K4CuCl3 (space group Pm-3m) / r²SCAN+rVV10 / mh* along the heaviest direction: 3.06 m_0 / energy separation to the next band at the valence band maximum: 0.25 eV / minimum energy separation to the next conduction band for states near the CBM: 0.57 eV / closest approach in energy of the top valence band to the next lower band around the VBM: 0.15 eV
AlReSi (space group Ibam, orthorhombic) / r²SCAN+rVV10 / mh* along the heaviest direction: 8.72 m_0 / energy separation to the next band at the valence band maximum: 0.87 eV / minimum energy separation to the next conduction band for states near the CBM: 0.21 eV / closest approach in energy of the top valence band to the next lower band around the VBM: 0.77 eV / larger of the average electron and hole effective masses: 0.54 m_0 / electron vs. hole anisotropy contrast: 26.4
NbLiS2 (space group R3m, rhombohedral) / r²SCAN+rVV10 / mh* along the heaviest direction: 0.69 m_0 / energy separation to the next band at the valence band maximum: 2.76 eV / minimum energy separation to the next conduction band for states near the CBM: 0.72 eV / minimum vertical separation between the two highest valence bands near the VBM: 2.67 eV
AgBiS2 (space group Fd-3m) / r²SCAN+rVV10 / mh* along the heaviest direction: 0.44 m_0 / energy separation to the next band at the valence band maximum: 0.00 eV / minimum energy separation to the next conduction band for states near the CBM: 0.09 eV / closest approach in energy of the top valence band to the next lower band around the VBM: 0.00 eV / heaviest directional mass among electrons and holes: 0.44 m_0
Zn2GeSiAs4 (space group I-4, tetragonal) / r²SCAN+rVV10 / mh* along the heaviest direction: 0.37 m_0 / energy separation to the next band at the valence band maximum: 0.08 eV / minimum energy separation to the next conduction band for states near the CBM: 0.56 eV / closest approach in energy of the top valence band to the next lower band around the VBM: 0.01 eV / splitting between the spin-up and spin-down conduction band minima: 0.00 eV / absolute VBM offset between spin channels: 0.00 eV
GaKO2 (space group R-3m, rhombohedral) / DFT-r2SCAN / mh* along the heaviest direction: 4.07 m_0 / hole DOS mass: 14.73 m_0 / energy separation to the next band at the valence band maximum: 0.30 eV / closest approach in energy of the top valence band to the next lower band around the VBM: 0.04 eV
LaBiOS2 (space group P21/m) / DFT-r2SCAN / mh* along the heaviest direction: 12.17 m_0 / energy separation to the next band at the valence band maximum: 0.13 eV / minimum energy separation to the next conduction band for states near the CBM: 0.00 eV / closest approach in energy of the top valence band to the next lower band around the VBM: 0.00 eV / average intralayer effective mass of electrons at the r²SCAN level: 0.18 m_0
Sr2Mg(BO3)2 (space group C2/m) / DFT-r2SCAN / mh* along the heaviest direction: 25.23 m_0 / energy separation to the next band at the valence band maximum: 0.13 eV / minimum energy separation to the next conduction band for states near the CBM: 0.35 eV / closest approach in energy of the top valence band to the next lower band around the VBM: 0.00 eV
Mg4BaSiSb2 (space group R-3m, rhombohedral) / DFT-r2SCAN / mh* along the heaviest direction: 0.81 m_0 / hole DOS mass: 1.04 m_0 / energy separation to the next band at the valence band maximum: 0.00 eV / closest approach in energy of the top valence band to the next lower band around the VBM: 0.00 eV / electron Fermi surface complexity factor: 4.8
tetragonal TiPbO3 (space group P4mm, tetragonal) / a calculation of effective masses (r²SCAN on HSE06's structure, without spin-orbit coupling) / mh* along the heaviest direction: 1.03 m_0 / energy separation to the next band at the valence band maximum: 2.45 eV / minimum energy separation to the next conduction band for states near the CBM: 0.88 eV / closest approach in energy of the top valence band to the next lower band around the VBM: 2.17 eV
LuNaO2 (space group R-3m, rhombohedral) / DFT-r2SCAN / mh* along the heaviest direction: 11.34 m_0 / hole DOS mass: 4.24 m_0 / energy separation to the next band at the valence band maximum: 0.00 eV / closest approach in energy of the top valence band to the next lower band around the VBM: 0.00 eV
HgCdC2O6 (space group P2, monoclinic) / DFT-r2SCAN / mh* along the heaviest direction: 5.19 m_0 / energy separation to the next band at the valence band maximum: 0.08 eV / smallest vertical energy difference between the electron band and the next band near the CB edge: 2.79 eV / closest approach in energy of the top valence band to the next lower band around the VBM: 0.08 eV